First-principles data

ZrTiW2Si2 (P4mm) was studied in DFT-PBEsol, where its volume equals 16.2 A^3/atom.